Task: estimate the r²SCAN result for Ag2CuTaTe4 in #111 (temperature: 300).
Answer: lattice thermal conductivity in its best direction at 300 K by the Boltzmann equation in r2SCAN 3.23 W/(m K), mean lattice thermal conductivity with one isotope of each element at 300 K by the Boltzmann equation in r2SCAN 2.68 W/(m K), share of the heat-carrying phonons' scattering that is by four-phonon collisions at 300 K by the Boltzmann equation in r2SCAN 15.5 %, free path beyond which half of the heat is carried at 300 K by the Boltzmann equation in r2SCAN 118.3 nm, lattice thermal conductivity along a at 300 K by the Boltzmann equation in r2SCAN 2.38 W/(m K) and lattice thermal conductivity along b at 300 K by the Boltzmann equation in r2SCAN 2.38 W/(m K)

Q: What does r²SCAN give for melt-quenched amorphous ZrN (atomic ratio Zr:N = 67:33) (remark: a learned potential made the glass; some cells are partly ordered)?
A: The harmonic heat capacity (500 K) is 0.358 J/(g K) and the harmonic heat capacity (600 K) is 0.364 J/(g K).

Task: estimate the r²SCAN result for Nb2O2(Se2O5)(SeO3)2 in #7 (remark: signs depend on the cell's orientation).
Answer: electrons' part of the Pockels coefficient (r21) -0.10 pm/V, electrons' part of the Pockels coefficient (r42) 0.33 pm/V, electrons' part of the Pockels coefficient (r33) 0.63 pm/V, electrons' part of the Pockels coefficient (r23) 0.34 pm/V, electrons' part of the Pockels coefficient (r62) -0.09 pm/V and electrons' part of the Pockels coefficient (r53) -0.26 pm/V

Task: estimate the r2SCAN+U result for BaFe(SO4)2 in #2.
Answer: rms displacement along one axis at 0 K (Ba) 0.039 Å, rms displacement along one axis at 0 K (Fe) 0.044 Å, rms displacement along one axis at 0 K (S) 0.043 Å and rms displacement along one axis at 0 K (O) 0.064 Å

Task: estimate the HSE06 result for In2Pd6B in #225.
Answer: density of states within about 0.2 eV of the Fermi level 0.295 states/eV per atom

Task: estimate the r²SCAN result for NiIn6 in P4/mmm (remark: doubtful: the k-mesh, or the interpolation on it, may be too coarse).
Answer: lattice constant a 4.494 Å, lattice constant c 8.074 Å and mean distance to the nearest neighbour 2.845 Å

Task: estimate the r2SCAN with HSE06 band edges result for HfTl on amorphous Al2O3 (remark: a learned potential made the glass; doubtful).
Answer: hole barrier 4.46 eV

Q: What does r²SCAN give for Sr2IrPd3Ga4 in P-4m2?
A: The states at Fermi level with spin-orbit coupling is 0.42 per eV per atom.

Task: estimate the TPSS result for Nb2VN3 in #8 (+2.4% axial strain in the [100] direction).
Answer: calculated band gap 0.00 eV

Q: What does r²SCAN give for the 119Sn Mössbauer spectrum of Nb4Sn2CN in P-3m1?
A: The isomer shift against CaSnO3 or SnO2 (Sn) is 1.95 mm/s, the quadrupole splitting (Sn) is 2.10 mm/s, the field gradient Vzz (Sn) is -25.3 ×10²¹ V/m² and the field gradient's asymmetry (Sn) is 0.00.

Q: What does rSCAN give for HfZrCSe in #187 (constrained to the HfZrCS lattice)?
A: The density of states within about 0.2 eV of the Fermi level is 0.163 states/eV per atom.

Task: estimate the r2SCAN+rVV10 shifted to the HSE06 gap result for TlUH2F8 in #2.
Answer: onset of direct absorption at 1 per μm 5.94 eV, calculated onset above band gap 1.67 eV, onset of direct absorption at 10 per μm 7.63 eV, direct absorption at 589 nm 0.00 per μm and efficiency of an ideal solar cell 0.5 μm thick by direct absorption 0.0 %

Task: estimate the r²SCAN result for HfZr2CoCu2Al3 in #38.
Answer: states at Fermi level with spin-orbit coupling 0.69 per eV per atom and cohesive energy with spin-orbit coupling 4.99 eV/atom

Q: What does evGW0 give for ordered MgSe0.5S0.5 in #194?
A: The calculated band gap is 4.18 eV.

Task: estimate the r²SCAN result for La2Ni2Pt5In in P4/mbm.
Answer: field gradient Vzz (Ni) -3.54 ×10²¹ V/m² and field gradient's asymmetry (Ni) 0.89

Q: What does r2SCAN shifted to the HSE06 gap give for CaAg2SiS4 in I222?
A: The refractive index at long wavelengths is 2.41, the electronic permittivity is 5.80, the refractive index at 589 nm is 2.55, the birefringence at long wavelengths is 0.158, the birefringence at 589 nm is 0.191 and the onset of direct absorption at 1 per μm is 2.89 eV.

Task: estimate the SG4 result for TaNbI6Br2 in C2 (+1.5% uniaxial strain along [010], other dimensions held) (remark: doubtful).
Answer: hole mass (harmonic mean over directions) 0.887 m_e

Task: estimate the r2SCAN+rVV10 result for Ir(001) on ZnO(10−10) (wurtzite structure) (remark: this method failed a lab check: a work of adhesion's change between two substrates).
Answer: work of separation 2.28 J/m², work of adhesion (at most twice the metal's surface energy) 2.28 J/m² and contact angle 111 degrees

Task: estimate the r²SCAN result for Cs2ZrGe2O7 in #15.
Answer: electron density of states mass 0.59 m_e, effective density of conduction states at 300 K 1.1e+19 per cm³, distance to the next conduction band 0.16 eV, hole mass 4.0 m_e, hole density of states mass 4.9 m_e and effective density of valence states at 300 K 2.7e+20 per cm³

Task: estimate the r²SCAN result for Li2SrCu2As2 in #166.
Answer: electrons per atom (filled shells, Cu 3d) 9.8, band centre from the Fermi level (filled shells, Cu 3d) -3.22 eV, electrons per atom (filled shells, As 4s) 1.7, band centre from the Fermi level (filled shells, As 4s) -11.48 eV, electrons per atom (filled shells, As 4p) 4.7 and band centre from the Fermi level (filled shells, As 4p) -3.30 eV

Task: estimate the r²SCAN result for Ti2Mo13 in #2.
Answer: states at the Fermi level 0.50 per eV per atom

Q: What does PET-OMAD-S (machine-learned potential) give for CsLuO2 in P63/mmc (on the lattice of RbLuO2)?
A: The lowest optical phonon at the zone centre (negative if imaginary) is 54.79 cm⁻¹.

Task: estimate the r2SCAN+rVV10 result for Tl5ScS4 in C2/m.
Answer: electron mass (along b) 0.24 m_e, electron mass (at 13° from the normal to the ab plane) 0.31 m_e and electron mass (at 13° from a) 2.3 m_e

Q: What does r2SCAN+rVV10 give for La4CoN in C2/m?
A: The log moment slope with log volume is -1.22 and the hydrostatic bulk modulus is 33.7 GPa.

Q: What does r2SCAN + spin-orbit coupling give for Tl4AtCl3 in #65?
A: The r2SCAN gap with the coupling is 1.52 eV.

Q: What does PBEsol give for Sr2ReRhO6 in #148 (remark: doubtful)?
A: The energy of formation is -2.02 eV per atom.

Q: What does AM05 give for Co2ZnSn4 in #166?
A: The calculated band gap is 0.00 eV.

Q: What does r2SCAN+U give for PbCrPuO6 in #163?
A: The mean Bader basin volume (Pb) is 21.6 Å³, the mean Bader basin volume (Cr) is 7.6 Å³, the mean Bader basin volume (Pu) is 13.4 Å³ and the mean Bader basin volume (O) is 14.6 Å³.

Task: estimate the phonons at Γ and the response to a field (r2SCAN+rVV10) result for KYTe2 in #166.
Answer: static permittivity, as AMSET was given it 11.4 and polar phonon's effective energy 23 meV

Task: estimate the PBEsol result for a neutral Co-on-Fe antisite in MnFe2Co2Ni7 in P-4m2 (48-atom cell).
Answer: density of states within about 0.4 eV of the Fermi level 0.967 states/eV per atom, spin polarisation near the Fermi level -24.77 %, net spin moment of the cell 62.93 μB and largest spin moment on one atom 3.041 μB

Task: estimate the r²SCAN result for 119Sn Mössbauer spectroscopy of Sr2Rh3IrSn4 in #115.
Answer: mean isomer shift against CaSnO3 or SnO2 1.70 mm/s

Task: estimate the r2SCAN shifted to the HSE06 gap result for KTlIrF6 in P-31c.
Answer: refractive index at 589 nm (across c) 1.87 and refractive index at 589 nm (along c) 1.69